According to r2SCAN+rVV10, CuGdBaSe3 (Cmcm, No. 63) has a unit cell volume (Z = 4) of 621.4 Å³.

According to GGA-PBEsol, M-YTaO4 (C2/c) has a unit cell volume (Z = 4) of 289.8 Å³.

At the r2SCAN+rVV10 level, GaTh4LaAs4 (I4/m, No. 87) shows a unit cell volume (20 atoms) of 553.6 Å³ and a volume per atom of 27.68 Å³.

At the PET-OMAD-S (machine-learned potential) level, Sn5Mg2S5Se2 (R3m, No. 160) shows a unit cell volume (hexagonal axes, 42 atoms) of 949.7 Å³.

At the HSE level, V2Pd3Pt3 (Pmmm) shows a unit cell volume of 116.7 Å³ and a number of atoms in the cell of 8.

According to r²SCAN, KGe2N3 (Cmc21) has a unit cell volume of 313.2 Å³, a number of formula units Z of 4 and a volume per atom of 13.05 Å³.

At the r²SCAN level, AlSrSi (P-6m2, No. 187) shows a unit cell volume (3 atoms) of 74.76 Å³ and a volume per atom of 24.92 Å³.

According to r2SCAN+U, Na2Co3I8 (R-3m) has a unit cell volume (hexagonal axes, 39 atoms) of 1338 Å³.